Calculated properties

## Yb-124 (Ba₂YbCu₄O₈)
r2SCAN meta-GGA results
total magnetic moment per formula unit: 0.00 μB

## monoclinic Na₂MnSnSTe₃ (Cm)
PBEsol+SOC results
remark: another spin order may be lower
total spin moment: 4.20 μB per formula unit

## tetragonal Ti₃CoPd₂ (P4/mmm)
HSE06 hybrid DFT results
total spin moment: 3.26 μB per formula unit

## Y3Cu2Ge4 (C2/m)
r2SCAN meta-GGA results
net moment per formula unit: 0.00 μB

## Er3Cu4Si4 (Immm)
DFT (PBE) results
remark: 4f moments left out
magnetic moment per formula unit: 0.00 μB

## trigonal Mn₂FeHf₃Sb₆ (P3̄1m)
DFT-LDA results
remark: another spin order may be lower
net moment per formula unit: 9.82 μB

## La8Y4Pd2In3 (I4/mmm)
r2SCAN meta-GGA results
total spin moment: 4.17 μB per formula unit

## monoclinic Sr₃Al₂P₄ (C2/c)
r2SCAN+rVV10 results
magnetic moment: 0.00 μB/formula unit

## orthorhombic V₂Se₅ (Pmmn)
LAK results
total magnetic moment: 0.34 μB per formula unit

## orthorhombic RbPdCoF₅ (Imma)
PBE+U results
remark: another spin order may be lower
total spin moment: 5.00 μB per formula unit

## YAgCr3O8 (P3m1)
PBE+U results
remark: another spin order may be lower
net magnetic moment: 6.01 μB per formula unit

## cubic PtGaAl (F4̄3m)
DFT (PBE) results
total magnetic moment per formula unit: 0.00 μB

## Cs2RbLaF6 (P21/c)
DFT (PBE) results
total magnetic moment per formula unit: 0.00 μB

## monoclinic IrAs₃O₉ (C2/c)
r2SCAN meta-GGA results
total spin moment: 0.00 μB/formula unit

## orthorhombic YHfGe₂N₅ (Pmc2₁)
r2SCAN meta-GGA results
total spin moment per formula unit: 0.00 μB

## triclinic CaBeSi₂S₆ (P1)
r2SCAN+rVV10 results
net moment per formula unit: 0.00 μB

## tetragonal ZrCrAu₈ (P4/m)
DFT-LDA results
remark: another spin order may be lower
net moment: 3.37 μB per formula unit

## trigonal Tl₃BiNp₂O₉ (P3̄m1)
r2SCAN+U results
net moment: 0.00 μB per formula unit

## Na3BiO4 (P2/c)
HSE06 hybrid DFT results
magnetic moment: 0.00 μB/formula unit

## rhombohedral Pb₂S₃ (R3̄m)
vdW-DF-cx results
total spin moment per formula unit: 0.00 μB

## rhombohedral Ag₃Sn₃Se₈ (R3̄m)
r2SCAN+rVV10 results
net moment: 0.70 μB per formula unit

## Fe5CoP3 (Amm2)
r2SCAN meta-GGA results
magnetic moment: 8.39 μB/formula unit

## BaMnAsF (P4/nmm)
r2SCAN meta-GGA results
magnetic moment: 0.00 μB/formula unit

## perovskite CrPuO₃
r2SCAN+U results
remark: the magnetic order is undecided
total spin moment: 5.0 μB/formula unit